crystal & space group & system & theory & remark & result \\
\hline
spinel O$_4$Ti$_2$Zn & - & - & LDA & - & D(E) averaged from about 0.4 eV below to about 0.4 eV above E$_F$ 0.566 states/eV per atom \\
delafossite CuGaO2 & R-3m & Re substituting for Ga, 25% Re & GGA-PBEsol & doubtful: the moment doesn't fit the electron count, so bands are partly filled on this k-mesh & total magnetic moment per cell 2.139 μB; largest local magnetic moment (spin contribution) 1.250 μB \\
In4Se3 & Pnnm & As on Se's site, site 4g at 0.35 0.1 0 & HSE06 & - & acceptor ionization energy (0/-1) 0.00 eV; E$_{CBM}$ - E(0/-1) 0.60 eV \\
Cu$_3$F$_{12}$K$_2$Li & C2 & - & r²SCAN & - & m$_h$* (∥ b) 12 m_e; m$_h$ at 7° to [100] 12 m_e; effective mass of holes at 7° to the ab-plane normal 21 m_e \\
yttrium thiophosphate (YPS$_4$) & C2/m & - & r2SCAN+rVV10 & - & computed energy band gap 1.93 eV \\
Hf$_2$Mn$_3$W & R$\bar{3}$m & - & r²SCAN & - & absorptive part of the interband relative permittivity at 3 eV 20; absorptive part of the interband relative permittivity at 5 eV 9.2 \\
Al$_2$BaPt & R$\bar{3}$m & - & r²SCAN & - & nearest-neighbour Pt–Al distance 2.55 Å; nearest-neighbour Ba–Al distance 3.58 Å \\
BiPb$_2$SbSe$_5$ & Cm & fixed Sn$_2$BiSbSe$_5$ cell & HISS & - & computed energy band gap 0.95 eV \\
BrCl$_4$NaPa & C2/m & - & r2SCAN+rVV10 & - & E_above_hull 78 meV per atom; E$_{coh}$ 4.18 eV atom⁻¹; density 3.40 g/cm3; DFT+SOC formation energy -2.074 eV atom⁻¹ \\
anti-CdI2-type dititanium oxide & - & - & revTPSS & - & D(E) averaged from about 0.2 eV below to about 0.2 eV above E$_F$ 0.349 states/eV per atom; average band velocity magnitude at E$_F$ 3.988 10⁵ m/s \\
K$_3$ScSe$_6$U$_2$ & C2/m & - & r2SCAN+rVV10 & - & volume per atom 28.8 A^3/atom \\
Co$_2$Pt & Fd$\bar{3}$m & spin arrangement: tetrahedral & GGA-PBEsol & - & magnetic moment 0.00 μB/atom \\